Simulation summary

Formula & Space group & Theory & Remark & Result \\
\hline
LiCa$_2$I$_2$Cl$_2$F & P-1, #2 & r²SCAN+rVV10 & - & volume of the conventional unit cell 502.1 Å³; number of atoms in the cell 16 \\
Fe$_2$CoPd intermetallic & P4/mmm, #123 & PBE & - & volume of the conventional unit cell 50.77 Å³; number of atoms in the cell 4 \\
ZrTiO4 & I41/a & LDA & - & volume of the conventional unit cell 249.3 Å³; number of atoms in the cell 24 \\
FePd6Ir & P4/mmm & r2SCAN & doubtful & volume of the conventional unit cell 116.8 Å³; number of atoms in the cell 8 \\
Mg2HfZrIr2Ga2 & P-4m2 & PBEsol & - & volume of the conventional unit cell 134.4 Å³; number of formula units Z 1 \\
vacancy-ordered double perovskite caesium hexachloroplumbate(IV) & - & PBE & - & volume of the conventional unit cell (36 atoms) 1278 Å³ \\
FeIr$_5$ intermetallic & Cm, #8 & PBEsol & - & volume of the conventional unit cell (12 atoms) 163.9 Å³; volume per atom 13.66 Å³ \\
Li$_5$O$_3$(O$_2$)$_4$ & Imm2, #44 & r2SCAN & - & volume of the conventional unit cell 304.0 Å³; number of atoms in the cell 32; volume per atom 9.500 Å³ \\